## trigonal Ta2C(01-11) contact on monoclinic LaNbO4(010)
r²SCAN+rVV10 with HSE06 band edges results
remark: this method failed a lab check: a barrier's change between two metals on one substrate
electron injection barrier: 0.789 eV
hole injection barrier: 4.47 eV

## cubic GaAs(110)/tetragonal AlInAs2(100) [zincblende (110)] heterojunction
r²SCAN+rVV10 with HSE06 band edges results
valence-band edge of the film above that of the substrate: 0.184 eV
conduction-band edge of the film above that of the substrate: 0.0920 eV

## TiIr2Al5 (I4/mmm)
DFT (PBEsol) results
bulk modulus B: 148 GPa

## Li4O5U (I4/m, no. 87), uranium-site vacancy
r²SCAN with HSE06 band edges results
number of unpaired spins in charge state +1: 1
number of unpaired spins in charge state 0: 0.00
number of unpaired spins in charge state -1: 1
number of unpaired spins in charge state -2: 0.00
number of unpaired spins in charge state -3: 1

## HfN6Y4Zr (C2/m, no. 12), -3.6% equibiaxial strain in (001)
DFT (PBEsol) results
lowest zone-centre optic mode frequency (negative when imaginary): 136.4 cm-1

## wurtzite aluminium nitride, erbium-for-aluminum substitution
r²SCAN with HSE06 band edges results
PL band width W(300 K) for electron capture by the +1 state: 0.53 eV

## AuSb3Zr5 (P63/mcm, no. 193)
DFT (r2SCAN) results
real dielectric function ε_1(633 nm): 0.30
dielectric loss factor ε″ at 633 nm wavelength: 19

## AsAuSi (C2, no. 5)
DFT (r2SCAN) results
remark: signs depend on the cell's orientation
electronic EO coefficient r32^el: 2.31 pm/V
electronic EO coefficient r43^el: 2.01 pm/V
electronic EO coefficient r12^el: -1.66 pm/V
electronic EO coefficient r61^el: -1.16 pm/V
electronic EO coefficient r41^el: -0.55 pm/V
electronic EO coefficient r63^el: 0.26 pm/V

## Eu3RuO7 (Cmcm), 99Ru Mössbauer spectrum
DFT (r2SCAN) results
Ru isomer shift relative to Ru metal: 0.05 mm/s
signed quadrupole coupling constant (QCC) of Ru: 0.49 mm/s
main component V_zz of the EFG tensor at Ru: 6.38 ×10²¹ V/m²
asymmetry parameter η of the Ru EFG tensor: 0.01

## TaTi3 (I4/mmm), on the lattice of TaAl3
DFT (PBEsol) results
mean density of states in a window of roughly ±0.2 eV centred on E_F: 1.468 states/eV per atom
mean Fermi velocity ⟨v_F⟩: 2.758 10⁵ m/s
Drude ħω_p (rms average over x, y and z): 5.377 eV
bare in-plane plasma frequency ω_p,ab: 4.896 eV
intraband plasma energy for polarisation parallel to the c axis: 6.227 eV
directionally averaged resistivity–mean free path product: 6.342 10⁻¹⁶ Ω m²

## AgRhS2 (P21/m, no. 11), electron transport
HSE06 + spin-orbit coupling results
Seebeck coefficient S at T = 300 K and doping concentration 1e+18 cm⁻³: -510 μV/K
Seebeck coefficient S at T = 300 K and doping concentration 1e+19 cm⁻³: -314 μV/K
Seebeck coefficient S at T = 300 K and doping concentration 1e+20 cm⁻³: -132 μV/K
Seebeck coefficient S at T = 300 K and doping concentration 1e+21 cm⁻³: -38 μV/K

## AlGeP (P3m1, no. 156)
RPA@r²SCAN results
enthalpy of formation: -0.48 eV atom⁻¹

## Al2Cu5Mg (P4/mmm, no. 123)
DFT (r2SCAN) results
unscreened Drude plasma frequency ħω_p: 8.10 eV
unscreened plasma energy (minimum over polarisation directions): 7.88 eV
lowest plasmon energy: 15.10 eV
solar absorptivity of the opaque material: 27 %
luminous transmittance T_lum for a 10 nm thin film: 31 %
hyperbolic bandwidth: 0.00 eV

## C2Hf4SnTe (P-6m2, no. 187)
DFT (r2SCAN) results
enthalpy of formation: -0.86 eV atom⁻¹

## GaSiHSe (Pnma)
DFT (r2SCAN) results
average volume per atom: 19.8 Å^3/atom

## Bi6Ca2In (C2/m, no. 12)
r²SCAN+rVV10 results
color coordinate L*: 84
CIELAB red-green coordinate a*: 0.00
b* value: 2
chroma in the CIE L*a*b* colour space: 2

## CoCuF6Zn (C2/c, no. 15)
hybrid DFT (HSE06) results
calculated direct band gap: 3.33 eV

## Cs2CeS2Br2 (I4/mmm)
r²SCAN + spin-orbit coupling results
bandgap (r2SCAN, SOC included): 0.48 eV

## AlGaYZn2 (P2221, no. 17)
PET-OMat-S (machine-learned potential) results
G_Hill: 41.33 GPa
E_Hill: 105.1 GPa
max. Γ phonon freq. (computed cell): 350.9 cm-1
energy relative to the ordered Pma2 structure: -0.045 meV atom⁻¹
Poisson's ratio (Hill): 0.272
isotropic aggregate V_P: 4.816 km s⁻¹

## YCu2Cl6 (P-1)
r²SCAN+U+rVV10 results
energy above hull (E_hull): 63 meV atom⁻¹
density: 3.25 g/cm3

## Y2Pt5Cu5 (Pmmm)
DFT (r2SCAN) results
real dielectric function ε_1(633 nm): -4.0
dielectric loss factor ε″ at 633 nm wavelength: 26

## Al2AsMo2O12 (C2/c, no. 15)
PBE0 results
remark: the magnetic order is undecided
highest magnetic moment on any atom: 0.20 μB
saturation magnetisation μ_0M_s: 0.04 T
magnetic energy difference ΔE = E_other − E_FM (lowest-energy other order): 0.0 meV per magnetic atom

## HgSSeZn (P3m1, no. 156), -3% equibiaxial strain in (10-10)
DFT (PBEsol) results
total energy per atom referenced to zero strain: 13.48 meV atom⁻¹
avg. in-plane stress (+ = tension): -2.849 GPa

## wollastonite (CaSiO3) (P-1)
DFT (r2SCAN) results
bulk modulus B: 103 GPa
expt.: CaSiO3 (cubic perovskite, Pm-3m): bulk modulus = 236 GPa (300 K, isothermal, compression)

## Rh2O3(II)-type indium sesquioxide, fluorine-for-oxygen substitution, 4c site (0, 0.96, 0.25), most favorable growth conditions for this defect
r²SCAN with HSE06 band edges results
remark: Its formation energy is below zero at every Fermi level, so either the crystal takes up this defect in bulk, or a competing phase that would limit it isn't listed
defect formation energy of the +1 charge state for E_F at the valence band edge: -2.88 eV
defect formation energy of the 0 charge state for E_F at the valence band edge: -0.41 eV

## Ta4Nb3Sn (P4/mmm)
DFT (r2SCAN) results
remark: metallic, and in good metals electrons carry most of the heat
Pugh's ductility index (B/G): 3.05
v_l: 4.54 km s⁻¹
shear wave velocity: 2.17 km s⁻¹
average sound speed v_avg: 2.44 km s⁻¹
Debye characteristic temperature: 275 K
amorphous limit of the lattice thermal conductivity: 0.71 W/m-K

## Sn3PSe2 (I4/mmm)
r²SCAN+rVV10 results
ρ × λ (worst axis): 56.7 ×10⁻¹⁶ Ω m²

## O12TaTi5 (C2/m, no. 12)
r²SCAN+U results
modulus of rigidity: 116 GPa
Young's modulus (Y): 298 GPa
Poisson coefficient: 0.29
density: 5.26 g/cm3
bulk modulus B: 230 GPa
universal anisotropy: 1.4

## MgTe4Zn3 (I-42m, no. 121)
r²SCAN + spin-orbit coupling results
intrinsic conductivity normalised by the relaxation time τ at 900 K: 6.7e-05 ×10¹⁸ per Ω m s

## BaHgSe (P4/nmm, no. 129), neutral selenium-site vacancy
r²SCAN+rVV10 results
net moment change per monovacancy (ΔM_vac): 0.00 μB

## CuGaHg2S4 (I-4, no. 82)
r²SCAN + spin-orbit coupling results
remark: The undoped crystal's own electrons and holes change the coefficient by 10 μV/K or more up to 10¹⁸ per cm³ at 300 K, up to 10²⁰ at 600 K and up to 10²⁰ at 900 K, and the second set's often at heavier doping and lower temperature too. Those values, of which some even have their sign reversed, hang on the gap, and on giving electrons and holes the same relaxation time. r2SCAN usually makes a gap too narrow. HSE06 gives these bands a gap of 0.97 eV
Seebeck coefficient at zero doping and T = 300 K: -215 μV/K
Seebeck coefficient at zero doping and T = 600 K: -116 μV/K
Seebeck coefficient at zero doping and T = 900 K: -92 μV/K

## TlAg2AsO4 (I-42m)
r²SCAN shifted to the HSE06 gap results
energy at which direct absorption first reaches 1 per micrometre: 3.29 eV
calculated excess of the optical onset over the energy gap: 0.25 eV
energy at which direct absorption first reaches 10 per micrometre: 4.14 eV
α_dir(589 nm): 0.00 per μm
photovoltaic efficiency limit of a 0.5 μm film from direct optical transitions: 2.0 %